HSEsol run on V4N2PAs (11-20) surface [P-6m2, hexagonal], 6.0 Å slab finished: density of states within about 0.2 eV of the Fermi level = 0.416 states/eV per atom
r2SCAN meta-GGA run on ZnMn2CrO6 [R3], +0.75% biaxial strain in the (0001) plane (remark: doubtful: the cell's symmetry or starting geometry may have kept it from a lower structure) finished: density of states within about 0.2 eV of the Fermi level = 0.208 states/eV per atom, spin polarisation near the Fermi level = 100 %
vdW-DF-C09 run on Y2Ni2Sn, (100) film, about 7 Å thick (on the ordered crystal's own axes) finished: density of states within about 0.2 eV of the Fermi level = 0.720 states/eV per atom
HSE03 run on YTiPt6 [P4/mmm, tetragonal] finished: density of states within about 0.2 eV of the Fermi level = 0.364 states/eV per atom
PBEsol+U run on Li3PuO4 [I4/mmm] (remark: doubtful) finished: density of states within about 0.2 eV of the Fermi level = 0.273 states/eV per atom, spin polarisation near the Fermi level = 100 %
DFT-LDA run on rock salt InAs [Fm-3m, cubic], -1.5% uniaxial strain parallel to [110] finished: density of states within about 0.2 eV of the Fermi level = 0.567 states/eV per atom, mean Fermi velocity = 8.607 10⁵ m/s
WC run on TiMoSi4 [P4/mmm, tetragonal] finished: density of states within about 0.2 eV of the Fermi level = 0.335 states/eV per atom
r2SCAN meta-GGA run on Pt2Ni3Sn4 (11-20) surface [P3m1, trigonal], 8.3 Å slab finished: density of states within about 0.2 eV of the Fermi level = 0.584 states/eV per atom
BEEF-vdW run on Pt3Au [P4/mmm, tetragonal] finished: density of states within about 0.2 eV of the Fermi level = 1.615 states/eV per atom, mean Fermi velocity = 2.893 10⁵ m/s
HSE06 hybrid DFT run on V4C2PS [P-6m2, hexagonal] finished: density of states within about 0.2 eV of the Fermi level = 0.401 states/eV per atom
MS-B86bl run on Ba2Al [C2/m], (110) surface, 8.8 Å film finished: density of states within about 0.2 eV of the Fermi level = 1.188 states/eV per atom
GGA-PBEsol run on In2Ga2N3As [Pmm2], +1.2% biaxial strain in the (010) plane finished: density of states within about 0.2 eV of the Fermi level = 0.117 states/eV per atom, energy relative to the unstrained cell = 3.036 meV/atom, mean in-plane stress, positive in tension = 2.538 GPa
r2SCAN+SOC run on Nb2Pd3 [Immm], -3% uniaxial strain along [010] finished: density of states within about 0.2 eV of the Fermi level = 0.689 states/eV per atom, energy relative to the unstrained cell = 7.142 meV/atom, uniaxial stress, positive in tension = -4.828 GPa
rSCAN run on MgHf3N4 [Pm-3m, cubic] finished: density of states within about 0.2 eV of the Fermi level = 0.145 states/eV per atom
GGA-PBEsol run on PtNi2Ga (100) surface [I-4m2, tetragonal], 3.7 Å slab finished: density of states within about 0.2 eV of the Fermi level = 1.259 states/eV per atom
HISS run on Li [Im-3m], -2.4% uniaxial strain along [001] finished: density of states within about 0.2 eV of the Fermi level = 0.396 states/eV per atom, mean Fermi velocity = 10.33 10⁵ m/s, energy relative to the unstrained cell = -0.434 meV/atom, uniaxial stress, positive in tension = 0.018 GPa
DFT-LDA run on Ru3Co2Ni [P3m1, trigonal] finished: density of states within about 0.2 eV of the Fermi level = 1.000 states/eV per atom, spin polarisation near the Fermi level = -29.96 %, largest spin moment on one atom = 1.601 μB
r2SCAN+rVV10 run on HfPdAgGa [F-43m, cubic], constrained to the HfPdCuGa lattice finished: density of states within about 0.2 eV of the Fermi level = 0.305 states/eV per atom, mean Fermi velocity = 5.855 10⁵ m/s
HSE12 run on SrHg3Ga [I4mm, tetragonal] finished: density of states within about 0.2 eV of the Fermi level = 0.353 states/eV per atom
LAK run on SnCd3SSe3 [R3m, rhombohedral], at 1.5 GPa finished: density of states within about 0.2 eV of the Fermi level = 0.085 states/eV per atom
GGA-PBEsol run on Nb8Mn (100) surface [I4/mmm, tetragonal], 19.3 Å slab finished: density of states within about 0.2 eV of the Fermi level = 1.078 states/eV per atom
optB86b-vdW run on Hf2Pt2ZnHg [C2/m], +1.6% biaxial strain in the (001) plane, other dimensions held finished: density of states within about 0.2 eV of the Fermi level = 0.416 states/eV per atom
vdW-DF-cx run on CaLaPd2As2 [P-3m1, trigonal], +3.6% uniaxial strain parallel to [11-20] finished: density of states within about 0.2 eV of the Fermi level = 0.479 states/eV per atom, uniaxial stress, positive in tension = 3.840 GPa
r2SCAN+rVV10 run on WNb6Pd [I4/mmm] finished: density of states within about 0.2 eV of the Fermi level = 0.719 states/eV per atom
DFT-LDA run on YCuZn [Cmcm, orthorhombic], constrained to the YPdZn lattice finished: density of states within about 0.2 eV of the Fermi level = 0.687 states/eV per atom
HSE06+D3(BJ) run on SnPt2S2Se4 [P3m1, trigonal], +2.4% uniaxial strain parallel to [1-100] finished: density of states within about 0.2 eV of the Fermi level = 0.050 states/eV per atom
r2SCAN meta-GGA run on WMoIr2Co4 [Amm2, orthorhombic], +1% (001) biaxial strain finished: density of states within about 0.2 eV of the Fermi level = 0.506 states/eV per atom, spin polarisation near the Fermi level = 11.28 %, largest spin moment on one atom = 1.213 μB
HSE06 hybrid DFT run on Lu2CrAuC [P4/mmm, tetragonal], at 4 GPa finished: density of states within about 0.2 eV of the Fermi level = 0.295 states/eV per atom, spin polarisation near the Fermi level = 1.66 %
rVV10 run on SnSe [P63mc], on the lattice of GeSe finished: density of states within about 0.2 eV of the Fermi level = 0.262 states/eV per atom
r2SCAN meta-GGA run on Ti3V2N4 [C2/m] finished: density of states within about 0.2 eV of the Fermi level = 0.273 states/eV per atom
GGA-PBEsol run on Ta5Rh4Co [P4/mmm, tetragonal] finished: density of states within about 0.2 eV of the Fermi level = 0.805 states/eV per atom
OFR2 run on CdSn2Se2Te [Fmm2], on the lattice of GeSn2Se2Te finished: density of states within about 0.2 eV of the Fermi level = 0.200 states/eV per atom